DFT results

At the DFT (r2SCAN) level, Al6PAs5 in C222, orthorhombic (-1.5% isotropic strain within the (001) plane) shows a maximum first-shell Al–neighbour separation r_max of 2.445 angstrom and an out-of-plane strain ε_⊥ for the (001) orientation of 1.411 %.